HSE gives Na2Au2SeS (space group Amm2) a calculated band gap E_g of 2.82 eV.
HSE predicts that ScAl3N4 (space group Amm2) has a calculated band gap E_g of 4.15 eV.
HSE predicts that RbKMnCl6 (space group P312) has a calculated band gap E_g of 2.33 eV.
DFT-LDA predicts that Sr2HfO4 (space group Pbam) (+3% biaxial strain in the (001) plane) has a calculated band gap E_g of 3.28 eV.